First-principles data

DFT (PBEsol) gives MgCd4Te3S2 in Cm a volume of the conventional unit cell of 595.2 Å³ and a number of atoms in the cell of 20.
r2SCAN meta-GGA gives TaAl3 (tantalum trialuminide) in Pmmn a unit cell volume of 376.1 Å³, a number of atoms in the cell of 24 and a volume per atom of 15.67 Å³.
r2SCAN meta-GGA gives intermetallic Pd2Au2Al in I4/mmm a cell volume V of 156.0 Å³, a number of atoms in the cell of 10 and a volume per atom of 15.60 Å³.
r2SCAN meta-GGA predicts that MnFeO4 in Cmmm has a unit cell volume (12 atoms) of 107.5 Å³.